Calculated properties

| crystal | space group | case | theory | remark | result | measured |
|---|---|---|---|---|---|---|
| tetragonal Sc$_{5}$SiS$_{4}$ | I4/m | - | r2SCAN with the coupling to phonons | - | linear specific heat coefficient γ$_{el}$ (r2SCAN, incl. any SOC correction) 13.22 mJ/(mol K²) | - |
| InVF3 | Pm-3m | - | r2SCAN+U | - | average In vibrational frequency ω$_{av}$ 51 cm-1; average V vibrational frequency ω$_{av}$ 253 cm-1; average F vibrational frequency ω$_{av}$ 222 cm-1 | - |
| tetragonal LaInOSe$_{2}$ | P4/nmm | - | r2SCAN | - | electron effective mass m$_{n}$* (density of states) 1.4 mₑ; effective DOS N$_{c}$ (T = 300 K) 4e+19 cm⁻³; energy separation to the next conduction band 0.21 eV; hole mass 1.2 mₑ; hole density-of-states effective mass 2.5 mₑ; valence band effective density of states N$_{v}$ at 300 K 9.8e+19 cm⁻³ | - |
| monoclinic WPO$_{5}$ | C2/c | - | r2SCAN | - | a 7.125 Å; b-axis lattice constant 7.843 Å; c 7.274 Å | - |
| triclinic C$_{24}$H$_{20}$N$_{4}$O$_{4}$ | P$\bar{1}$ | - | r2SCAN+rVV10 | - | elastic stiffness C44 15.2 GPa; elastic stiffness C55 10.4 GPa; elastic stiffness C66 6.3 GPa; elastic stiffness C14 -0.2 GPa; elastic stiffness C15 -1.8 GPa; elastic stiffness C16 2.4 GPa | - |
| orthorhombic BaAgGe$_{2}$ | Cmcm | - | r2SCAN | - | real permittivity ε′ at 633 nm 0.60; imaginary permittivity ε″ at 633 nm 9.5 | - |
| orthorhombic Si$_{2}$Se | Cmcm | conduction-band electrons | r2SCAN+SOC | The undoped crystal's own electrons and holes change the coefficient by 10 μV/K or more up to 10¹⁹ per cm³ at 300 K, up to 10¹⁹ at 600 K and up to 10²⁰ at 900 K, and the second set's often at heavier doping and lower temperature too. Those values hang on the gap, and on giving electrons and holes the same relaxation time. r2SCAN usually makes a gap too narrow. HSE06 gives these bands a gap of 0.50 eV | max. power factor/τ (Seebeck magnitude ≥ 100 μV/K, T = 600 K) 13 ×10¹⁰ W/(m K² s); max. power factor/τ (Seebeck magnitude ≥ 100 μV/K, T = 900 K) 21 ×10¹⁰ W/(m K² s) | - |
| orthorhombic K$_{2}$Na$_{4}$BiAs | Pmm2 | - | PBEsol | - | lowest optical phonon frequency at Γ (imaginary shown as negative) 39.96 cm-1 | - |
| monoclinic Sc$_{2}$ZrTe$_{4}$ | C2/m | - | r2SCAN+rVV10 | - | R at λ = 450 nm 36 %; R at λ = 550 nm 32 %; R at λ = 633 nm 32 %; R at λ = 650 nm 32 % | - |
| HfGeO4 | Cmmm | - | r2SCANh | - | calculated minimum direct energy gap 3.200 eV; median photon energy of the optical transitions 11.23 eV | - |
| orthorhombic Ba$_{2}$CuAg | Amm2 | - | r2SCAN | - | interband imaginary permittivity ε″ at 0.5 eV 28; interband imaginary permittivity ε″ at 0.75 eV 30; interband imaginary permittivity ε″ at 1 eV 26; interband imaginary permittivity ε″ at 1.25 eV 22; interband imaginary permittivity ε″ at 1.5 eV 17; interband imaginary permittivity ε″ at 2 eV 8.0 | - |
| rhombohedral ZrNCl | R$\bar{3}$m | - | r2SCAN+rVV10 | - | specific heat at constant volume at 298 K 0.425 kJ/(kg K) | - |
| MoGa2As4 | I-4 | - | r2SCAN | - | formation energy from the elements 0.10 eV per atom | - |
| IrTe2 | C2 | - | r2SCAN+rVV10 | - | interlayer binding energy without relaxation of the isolated layer 46.1 meV/Å²; centre-to-centre layer separation in the crystal 5.51 Å; shortest interlayer contact distance d$_{min}$ 3.42 Å | - |
| Gd2ZrO5 | Cmcm | - | r2SCAN | - | largest atomic magnetic moment 6.83 μ_B; saturation magnetic polarisation J$_{s}$ 0.00 T; energy change from FM to the most stable non-FM ordering -4 meV per magnetic atom | - |
| rhombohedral Mo$_{2}$O$_{3}$ | R$\bar{3}$c | - | Boltzmann equation in the hybrid HSE06 | without scattering by electrons | HSE06 anisotropy ratio (max/min) of the lattice thermal conductivity at 300 K 1.39; HSE06 lattice thermal conductivity along the least conductive direction at 300 K 42.75 W/mK; average lattice thermal conductivity at 300 K from the Boltzmann transport equation (HSE06) 48.27 W/mK | - |
| HfN (100)/NaYS$_{2}$ (10$\bar{1}$1) interface | - | - | r2SCAN+rVV10 with HSE06 band edges | this method failed a lab check: a barrier's change between two metals on one substrate | E$_{c}$ − E$_{F}$ at the interface 0.23 eV; E$_{F}$ − E$_{v}$ at the interface 2.95 eV | - |
| monoclinic NH$_{4}$VO$_{2}$(SO$_{4}$)·3H$_{2}$O | P2$_{1}$ | conduction-band electrons | r2SCAN+SOC | The electrons are so heavy that they may hop rather than move in bands, which the calculation assumes | thermopower at 600 K for a doping level of 1e+18 cm⁻³ -792 μV K⁻¹; thermopower at 600 K for a doping level of 1e+19 cm⁻³ -593 μV K⁻¹; thermopower at 600 K for a doping level of 1e+20 cm⁻³ -394 μV K⁻¹; thermopower at 600 K for a doping level of 1e+21 cm⁻³ -192 μV K⁻¹ | - |
| Mn3Ir | Pm-3m | (111) surface, 6.2 Å film | PBEsol+DMFT | - | calculated E$_{gap}$ 0.00 eV | bulk Mn3Ir (L12 (AuCu3 type), Pm-3m): band gap = 0 eV (metallic, no gap) |
| orthorhombic F | Fmmm | at 2 GPa | vdW-DF3-opt2 | - | volume 12.4 Å³ per atom | - |
| orthorhombic FeGa | Pmna | - | PBEsol+DMFT at 600 K with a fixed double counting, paramagnetic | - | DMFT bandgap E$_{g}$ in the PM phase 0.0 eV; DMFT mass enhancement 1/Z 4.31; DMFT Sommerfeld coefficient per mole of formula units 38.5 mJ/(mol K²); largest DMFT instantaneous local moment m$_{inst}$ along the spin quantisation axis 2.19 μ_B; maximum single-axis long-lived local moment of the paramagnetic phase from DMFT 1.56 μ_B | - |
| β-Si$_{3}$N$_{4}$ | - | zirconium at the silicon position | HSE06 | - | charge-state transition level (0/-) referenced to the VBM 4.48 eV; charge-state transition level (0/-) under the CBM 1.29 eV | - |
| Sc6AlTe2 | P-62m | - | r2SCAN | - | saturation magnetic polarisation J$_{s}$ 0.087 T; spin polarisation P(E$_{F}$) 3 % | - |
| GdCuO3 | Pnma | - | r2SCAN | - | volume 11.6 Å³ per atom | - |
| orthorhombic In$_{2}$GaSbAs$_{2}$ | Imm2 | - | r2SCAN | - | density ρ 5.537 g/cm3; average nearest-neighbor distance ⟨d$_{NN}$⟩ 2.556 Å; a 4.326 Å; b-axis lattice constant 12.91 Å; c 6.135 Å; ⟨d$_{NN}$⟩ (Sb site, 4-fold coordination) 2.737 Å | - |
| LiNpSbS4 | Imma | 121Sb Mössbauer spectrum | r2SCAN+rVV10 | - | Sb Mössbauer isomer shift with respect to InSb -8.73 mm/s; signed quadrupole coupling constant (QCC) of Sb 1.64 mm/s; main component V$_{zz}$ of the EFG tensor at Sb -3.75 ×10²¹ V/m²; antimony electric field gradient (EFG) asymmetry parameter 0.96 | - |
| monoclinic Y$_{2}$AuGa | P2$_{1}$/m | - | r2SCAN | - | plasma frequency 2.33 eV; square root of the mean-square Fermi velocity 3.57 ×10⁵ m/s; ρλ 36.0 ×10⁻¹⁶ Ω m²; lowest plasma frequency ω$_{p}$ 1.27 eV; largest principal plasma frequency 2.94 eV; product of resistivity and electron mean free path along the most favourable axis 24.3 ×10⁻¹⁶ Ω m² | - |
| tetragonal ScTaFeRu | P4mm | - | r2SCAN | - | real permittivity ε′ at 633 nm 9.5; imaginary permittivity ε″ at 633 nm 23 | - |
| orthorhombic BaCu$_{2}$SnSe$_{4}$ | Ama2 | - | HSE06 | - | calculated E$_{gap}$ 1.57 eV | band gap = 1.8 eV |
| hexagonal La$_{2}$PtTe | P6$_{3}$/mmc | - | r2SCAN+rVV10 | - | R at λ = 450 nm 33 %; R at λ = 550 nm 24 %; R at λ = 633 nm 29 %; R at λ = 650 nm 29 % | - |
| tetragonal CaBi$_{2}$O$_{6}$ | P4$_{2}$/mnm | - | r2SCAN | - | volume 14.1 Å³ per atom | - |
| (100)-oriented tetragonal TiMoN surface | P4/nmm | film thickness 4.6 Å | PBEsol | - | electron work function 3.68 eV | - |